First-principles data

DFT-r2SCAN predicts that Sr2MgAu3Ga4 (P-4m2) has a density of states at the Fermi level of 0.47 per eV per atom.

DFT-HSE06 gives B on O's site in cubic Y2O3 (Ia-3) (remark: further charges may be stable) a photoluminescence linewidth at 300 K for recombination of a valence-band hole with the defect in charge state +2 of 0.62 eV.

DFT-r2SCAN gives V2W2Al (C2/m) an elastic stiffness C44 of 108 GPa, an elastic stiffness C55 of 87.9 GPa, an elastic stiffness C66 of 105 GPa, an elastic stiffness C15 of -22.5 GPa and an elastic stiffness C25 of 28.5 GPa.

r²SCAN+rVV10 gives Cs4CaGe3Br12 (Im-3m) an average atomic basin volume of cesium from Bader analysis of 39.8 Å^3, an average atomic basin volume of calcium from Bader analysis of 13.1 Å^3, an average atomic basin volume of germanium from Bader analysis of 16.9 Å^3 and an average atomic basin volume of bromine from Bader analysis of 38.3 Å^3.

r²SCAN+rVV10 gives ScIrSe3 (Pna21) a theoretical band gap of 0.54 eV.

DFT-r2SCAN gives Ca2RhSnO6 (P21/c) a TN of 37 K, a mean-field ordering temperature of 45 K, a paramagnetic Curie temperature θp of -0.080 K, an energy span of the magnon dispersion of 35 meV, a fastest spin-wave speed of 11 km s⁻¹ and a minimum spin-wave velocity of 7.9 km s⁻¹.

DFT-r2SCAN predicts that the (0001) facet of C14 MoBe2 (P63/mmc) (outermost layer 3 Be, subsurface Mo) has an E_vac − EF of 4.88 eV.

r²SCAN+rVV10 predicts that CrV2Se6 (C2/m) has a net moment μ_net of the free-standing layer of 0.42 μB per formula unit, a monolayer thickness t (top to bottom atomic plane) of 3.18 angstrom, a layer strain upon isolation from the bulk of -0.3 %, an interlayer spacing in the crystal of 6.33 angstrom and a minimum interlayer atom–atom distance of 3.76 angstrom.

r²SCAN+U+rVV10 gives KNa2VBr6 (R3) a cell volume per atom of 29.8 Å3/atom.

r²SCAN+rVV10 with HSE06 band edges gives R3m InSe(0001) on P-4m2 AlInP2(100) [zincblende (110)] a VBM of InSe relative to AlInP2 of 0.05 eV and a CBM of InSe relative to AlInP2 of -1.01 eV.

r²SCAN+rVV10 gives C10H18CaCl2F2N2O4 (P21) a ⟨q_Bader⟩(Ca) of 1.66 e, a ⟨q_Bader⟩(C) of 0.50 e, a ⟨q_Bader⟩(O) of -1.28 e, a ⟨q_Bader⟩(N) of -1.31 e, a ⟨q_Bader⟩(H) of 0.22 e and a ⟨q_Bader⟩(Cl) of -0.78 e.

DFT-r2SCAN predicts that Ag6HgF8 (R-3) has a ⟨q_Bader⟩(Ag) of 0.74 e, a ⟨q_Bader⟩(Hg) of 1.32 e and a ⟨q_Bader⟩(F) of -0.72 e.

r²SCAN+rVV10 with HSE06 band edges predicts that Al on Ge's site in beta-GeS2 (P21/c) (site 4e at 0.17 0.69 0.78) has a zero-phonon line for electron capture in charge state 0 of 2.49 eV, a reorganization energy for electron capture by the q = 0 defect of 0.38 eV, an average phonon energy for electron capture in charge state 0 of 39 meV, a lower bound on the HR factor for electron capture at charge 0 of 9.8, a classical barrier height Eb for radiationless electron capture at defect charge 0 of 2.91 eV and a PL band maximum ħω_max for radiative capture of a CBM electron in charge state 0 of 2.11 eV.

DFT-r2SCAN gives Sc4PdCu2Ga (R-3m) a B0 of 99 GPa.

r²SCAN with HSE06 band edges gives a substitutional aluminum impurity at the zinc site (AlZn) in BaZnP2O7 (P-1) an ε(0/+1) − Ev of 5.33 eV and an Ec − ε(0/+1) of 1.18 eV.

DFT-r2SCAN predicts that CoRuAl2 (P4/mmm) has a theoretical band gap of 0.00 eV.

DFT-r2SCAN gives Ru2Rh (Cm) an ε″ (interband, 0.5 eV) of 153, an ε″ (interband, 0.75 eV) of 94, an ε″ (interband, 1 eV) of 64, an ε″ (interband, 1.25 eV) of 54, an ε″ (interband, 1.5 eV) of 52 and an ε″ (interband, 2 eV) of 51.

DFT-r2SCAN predicts that Ti4N3 (C2/m) has a maximum ρλ over the transport axes of 18.5 ×10⁻¹⁶ Ω m².

DFT-r2SCAN predicts that In7Sn2 (P-31m) has a 5s-projected electron count per In site in the occupied bands of 1.3, an occupied In 5s band center relative to the Fermi level of -4.45 eV, a 5p-projected electron count per In site in the occupied bands of 1.7, an occupied In 5p band center relative to the Fermi level of -3.78 eV, a 5s-projected electron count per Sn site in the occupied bands of 1.6 and an occupied Sn 5s band center relative to the Fermi level of -6.47 eV.

DFT-r2SCAN gives a neutral oxygen monovacancy (VO) in Ca3Sc8ThO16 (Pmn21) a total magnetic moment change ΔM upon vacancy formation of 1.24 μB.

DFT-HSE06 gives Bi on Si's site next to Te on Si's site in diamond cubic Si (Fd-3m) a metastable ε(+2/+3) − Ev of 0.16 eV, a metastable Ec − ε(+2/+3) of 0.98 eV, a metastable ε(+1/+2) − Ev of 0.05 eV and a metastable Ec − ε(+1/+2) of 1.09 eV.

r²SCAN+rVV10 gives C5H4Cl2N2O (Pna21) a m*h,a of 2.6 m_e, a m*h,∥c of 6.8 m_e and an effective mass of holes in the b direction of 38 m_e.

r²SCAN with spin–orbit coupling gives Ag6Te2Se (C2/m) (remark: The undoped crystal's own electrons and holes change the coefficient by 10 μV/K or more up to 10¹⁹ per cm³ at 300 K, up to 10²⁰ at 600 K and up to 10²⁰ at 900 K, and the second set's often at heavier doping and lower temperature too. Those values, of which some even have their sign reversed, hang on the gap, and on giving electrons and holes the same relaxation time. r2SCAN usually makes a gap too narrow. HSE06 gives these bands a gap of 0.07 eV) a smallest principal value of intrinsic σ/τ at 300 K of 0.28 ×10¹⁸ per Ω m s, a smallest principal value of intrinsic σ/τ at 600 K of 1.1 ×10¹⁸ per Ω m s and a smallest principal value of intrinsic σ/τ at 900 K of 2.4 ×10¹⁸ per Ω m s.

r²SCAN+rVV10 with HSE06 band edges gives Cmcm LaRh(010) on P21/c ZrO2(111) (remark: this method failed a lab check: a barrier's change between two metals on one substrate) an electron injection barrier of 0.95 eV and a hole injection barrier of 4.25 eV.

DFT-HSE06 gives CsMoBr6 (C2/c) a max. abs. magnetic moment per Mo atom (within atomic spheres) of 0.81 μB.

DFT-r2SCAN gives Cs2Ge4O9 (P63/m) a convex hull distance ΔE_hull of 0.0 meV atom⁻¹, an atomisation energy per atom of 4.72 eV per atom and a volumetric mass density of 5.18 g/cm^3.

r²SCAN+rVV10 gives Sc5Bi4Te (I4/m) a density of states at the Fermi level of 0.29 per eV per atom.

r²SCAN+rVV10 predicts that BaBeBr4 (Pnna) has an effective mass of electrons along the crystallographic b axis of 1.1 m_e, an electron effective mass along c of 1.4 m_e and an electron effective mass along a of 1.7 m_e.

DFT-r2SCAN predicts that Cu6OF11 (P1) has a convex hull distance ΔE_hull of 39 meV atom⁻¹, an atomisation energy per atom of 3.68 eV per atom and a volumetric mass density of 5.00 g/cm^3.

DFT-PBEsol predicts that Sc2Te3 (R-3c) has an elastic modulus C33 of 86.90 GPa, an elastic modulus C44 of 32.76 GPa, a polycrystalline Poisson's ratio ν (Hill average) of 0.296, a longitudinal sound velocity vl (polycrystalline) of 3.966 km s⁻¹, an isotropic aggregate VS of 2.135 km s⁻¹ and an elastic Debye temperature θD of 230.4 K.

DFT (LDA) gives TaAu (P4/mmm) (lattice fixed to that of TaPt) a lowest optical phonon frequency at Γ (imaginary shown as negative) of 127.3 cm⁻¹.

r²SCAN+rVV10 predicts that NdSb (P4/mmm) has an ε″ (interband, 3 eV) of 15 and an ε″ (interband, 5 eV) of 8.4.